Calculated properties

formula; symmetry; method; remark; magnetic moment per formula unit [μB]
NbIr3; Pm-3m; r2SCAN meta-GGA; -; 0.00
monoclinic Cd2MnLa2P4; P2_1/m; r2SCAN meta-GGA; -; 0.00
GeSb4Se7; P-3m1; r²SCAN+D4; -; 0.00
trigonal WNiRbCl6; P3m1; r²SCAN+U+rVV10; -; 0.00
orthorhombic Ti2MnO4; Imm2; DFT (PBE); another spin order may be lower; 0.78
La3CrO; Pm-3m; DFT-LDA; another spin order may be lower; 3.62
monoclinic Mn2SeTe; Cm; PBEsol+SOC; -; 0.00
Ba3Au4Se4F2; I-42m; r²SCAN+rVV10; -; 0.00
ideal beta-cristobalite silica; -; r2SCAN meta-GGA; -; 0.00
Cu3Sn2O5; P21/c; r²SCAN+rVV10; -; 0.03
spinel Ni2MnO4; -; DFT (PBEsol); "not the ground state; doubtful"; 5.42
ZrMn2B2; I4/mmm; DFT (PBEsol); another spin order may be lower; 1.97